- Pb2InNbO6 (space group Cm): a calculation of effective masses (r2SCAN on HSE06's structure, without spin-orbit coupling) r²SCAN mean hole effective mass mh* 0.88 m_0, electron density-of-states effective mass 0.49 m_0, electron effective mass in the lightest direction 0.43 m_0, m*e along the heaviest axis 0.57 m_0, energy separation to the next conduction band at the CBM 0.66 eV, hole DOS mass 0.96 m_0
- GaAuPdSn (space group P3m1): GGA-PBEsol lowest zone-center optical phonon frequency (negative if imaginary) 75.54 cm-1
- tetragonal Sr2FeOsO6: r²SCAN density 7.07 g/cm^3, energy relative to competing phases -68 meV atom⁻¹, atomization energy per atom 5.58 eV per atom
- ordered Cd0.5Zn0.5Br2 (space group C2/m, No. 12), 2D sheet, 2 layers: PBE+D3(BJ) cleavage energy 0.22 J/m2